First-principles data

According to r²SCAN, HgZnS2 in #31 has an average longitudinal optical (LO) phonon energy of 27 meV.
According to r²SCAN, WN2 in Fd-3m has an average longitudinal optical (LO) phonon energy of 133 meV.